Calculated properties

| Compound | Symmetry | expt. | Theory | Remark | Formation energy from the elements [eV atom⁻¹] |
|---|---|---|---|---|---|
| tetragonal Tl2AsBi | I-42d, no. 122 | - | LDA | - | 0.18 |
| NiSi | Fm-3m | NiSi (Pnma): formation enthalpy = -20.5 kcal/mol, or -0.444 eV/atom (298 K) | BEEF-vdW | - | 0.06 |
| monoclinic Pt2Se3S | C2/m, no. 12 | - | MS-PBEl | doubtful: it includes the strain energy of another functional's geometry | -0.30 |
| monoclinic Sr6RhZn2 | P21/c, no. 14 | - | r²SCAN | - | -0.14 |
| LaC | I-43m | - | GGA-PBEsol | - | 0.71 |
| V2FeRh3 | Cmmm | - | r²SCAN | - | -0.39 |
| sodalite-type Ca4Al6O13 | - | - | r²SCAN | - | -3.28 |
| monoclinic Y4Te3S4 | C2/m, no. 12 | - | r2SCAN+rVV10 | - | -2.00 |
| ScAgGa | Imm2 | - | SOGGA | - | -0.50 |
| cubic Mn2FeSn | F-43m, no. 216 | - | r2SCAN+rVV10 | - | 0.08 |
| triclinic Mg2SnPbPAs3 | P1, no. 1 | - | GGA-PBEsol | - | -0.18 |
| hexagonal Ca3CuGa3Ge2 | P-62m, no. 189 | - | r²SCAN | - | -0.54 |